Simulation summary

UO(AsO4) (C2/c)
functional: r²SCAN+U
energy above hull: 0.0 meV/atom
density: 5.74 g/cm³